Simulation summary

Within r²SCAN, VNiRuIr in Pmmm is found to have an energy above the ground-state hull of 0.0 meV per atom, a cohesive energy per atom of 6.01 eV per atom, a density of states at the Fermi energy of 0.52 per eV per atom, a band-structure Sommerfeld coefficient γ_band of 4.88 mJ/(mol K²), a density ρ of 13.14 g/cm3 and a spin-orbit-corrected formation energy per atom of -0.329 eV per atom.

Within PET-OMAD-S (machine-learned potential), MgScPtCu in F-43m is found to have a frequency of the lowest Γ-point optical mode (negative values denote imaginary frequencies) of 90.45 1/cm, a mean coefficient of linear thermal expansion at T = 300 K of 15.51 ppm/K, a Grüneisen γ(300 K) of 2.087, a molar heat capacity at constant pressure and 300 K of 96.40 J/(mol K) and a S at 298.15 K of 143.72 J/(mol K).

Within GGA-PBEsol, RuTi in R-3m is found to have a mean coefficient of linear thermal expansion at T = 300 K of 6.381 ppm/K, a Grüneisen γ(300 K) of 1.668, a molar heat capacity at constant pressure and 300 K of 46.14 J/(mol K) and a S at 298.15 K of 52.26 J/(mol K).

Y2Pd5Ga in I4mm was studied in r²SCAN, where its energy above the ground-state hull equals 98 meV per atom, its cohesive energy per atom equals 4.77 eV per atom, its density of states at the Fermi energy equals 0.29 per eV per atom, its band-structure Sommerfeld coefficient γ_band equals 5.36 mJ/(mol K²) and its density ρ equals 9.05 g/cm3.

Within r²SCAN, YZrCu6 in Pmm2 is found to have an energy above the ground-state hull of 70 meV per atom, a cohesive energy per atom of 4.28 eV per atom, a density of states at the Fermi energy of 0.63 per eV per atom, a band-structure Sommerfeld coefficient γ_band of 11.84 mJ/(mol K²) and a density ρ of 7.66 g/cm3.

BaSe3 in Cmcm was studied in PET-OMAD-S (machine-learned potential), where its frequency of the lowest Γ-point optical mode (negative values denote imaginary frequencies) equals 41.92 1/cm, its mean coefficient of linear thermal expansion at T = 300 K equals 13.96 ppm/K, its Grüneisen γ(300 K) equals 0.672, its molar heat capacity at constant pressure and 300 K equals 97.40 J/(mol K) and its S at 298.15 K equals 184.52 J/(mol K).

Within r²SCAN, CuVO3F in P-1 is found to have a constant-volume heat capacity at 50 K of 14.4 J/(mol K), a constant-volume heat capacity at 100 K of 45.6 J/(mol K), a constant-volume heat capacity at 200 K of 90.0 J/(mol K), a constant-volume heat capacity at 298 K of 113.4 J/(mol K), a constant-volume heat capacity at 600 K of 137.4 J/(mol K) and a constant-volume heat capacity at 1000 K of 145.2 J/(mol K).

Within PBEsol+DMFT, CrPt in P4/mmm is found to have a Sommerfeld parameter γ of 21.64 mJ/(mol K²).

Within PBEsol+DMFT, D022 VPt3 (-1% uniaxial strain along [001]) is found to have a Sommerfeld parameter γ of 16.116 mJ/(mol K²).

Within PBEsol+DMFT at 600 K with a fixed double counting, Ti4BN2 in Cmcm is found to have a magnetic-ion contribution to the states at the poorer edge of the DMFT gap (0 if there is no gap or a wide band sets it) of 0.00 % and an electronic heat capacity coefficient by DMFT of 7 mJ/(mol K²).

Within r²SCAN, Ag2AuAl in C2/m is found to have an energy above the ground-state hull of 74 meV per atom, a cohesive energy per atom of 3.33 eV per atom, a density of states at the Fermi energy of 0.24 per eV per atom, a band-structure Sommerfeld coefficient γ_band of 2.28 mJ/(mol K²), a density ρ of 10.99 g/cm3 and a spin-orbit-corrected formation energy per atom of -0.143 eV per atom.

Ca3AuSi2 in P2_1/c was studied in r²SCAN, where its energy above the ground-state hull equals 80 meV per atom, its cohesive energy per atom equals 3.78 eV per atom, its density of states at the Fermi energy equals 0.34 per eV per atom, its band-structure Sommerfeld coefficient γ_band equals 4.86 mJ/(mol K²), its density ρ equals 4.10 g/cm3 and its spin-orbit-corrected formation energy per atom equals -0.621 eV per atom.

Within r²SCAN, NiCu in Pnma is found to have an energy above the ground-state hull of 79 meV per atom, a cohesive energy per atom of 4.19 eV per atom, a density of states at the Fermi energy of 1.20 per eV per atom, a band-structure Sommerfeld coefficient γ_band of 5.66 mJ/(mol K²) and a density ρ of 9.27 g/cm3.

Within r²SCAN, Sc4Co5Al in P4/mmm is found to have an energy above the ground-state hull of 36 meV per atom, a cohesive energy per atom of 4.65 eV per atom, a density of states at the Fermi energy of 0.30 per eV per atom, a band-structure Sommerfeld coefficient γ_band of 7.1 mJ/(mol K²) and a density ρ of 5.67 g/cm3.

Within r²SCAN+rVV10, Tl3AsSe3 in R3m is found to have a phonon entropy Sph(50 K) of 107.8 J/(mol K), a phonon entropy Sph(100 K) of 198.1 J/(mol K), a phonon entropy Sph(200 K) of 308.0 J/(mol K), a phonon entropy Sph(298 K) of 375.2 J/(mol K), a phonon entropy Sph(600 K) of 495.6 J/(mol K) and a phonon entropy Sph(1000 K) of 584.5 J/(mol K).

Within PBEsol+DMFT, MoRuP in P-62m (on the lattice of ZrRuP) is found to have a Sommerfeld parameter γ of 11.106 mJ/(mol K²).